DFT results

Y2AuSi2 (P4/mbm)
functional: DFT-r2SCAN
resistivity times mean free path along worst axis: 19.4 ×10⁻¹⁶ Ω m²

Ag2CuF5 (Pbam)
functional: r²SCAN+U
resistivity times mean free path along worst axis: 134 ×10⁻¹⁶ Ω m²
spin polarisation of current: -100 %

Y2Ir5InB2 (P4/mbm)
functional: DFT-r2SCAN
resistivity times mean free path along worst axis: 55.9 ×10⁻¹⁶ Ω m²

V2MoRh (P4/mmm)
functional: DFT-r2SCAN
resistivity times mean free path along worst axis: 10.0 ×10⁻¹⁶ Ω m²
spin polarisation of current: 16 %